Computed values

rutile magnesium fluoride (#136) by DFT (PBEsol) -> volume of the conventional unit cell (6 atoms) 65.90 Å³
Zn5Se4Te (#160) by DFT-LDA -> volume of the unit cell (hexagonal axes) 682.3 Å³, number of formula units Z 3, volume per atom 22.74 Å³
arsenic(III) sulfide (As2S3) (#11) by PET-MAD-S 1.6+D3(BJ) (machine-learned potential) -> unit-cell volume 221.7 Å³, number of atoms in the cell 10
Pt2Co3Ru3Al8 (I4/mmm) by DFT (r2SCAN) -> unit-cell volume (32 atoms) 408.7 Å³